Computed values

With r2SCAN+U shifted to the HSE06 gap, we obtain for Mn<sub>3</sub>NiZn<sub>2</sub>O<sub>8</sub> (C2/m) an index of refraction at 589 nm along a principal axis tilted 21° from a of 2.46, a refractive index n<sub>b</sub> at 589 nm of 2.49 and a n at 589 nm along the indicatrix axis 56° from the crystallographic c axis of 2.53.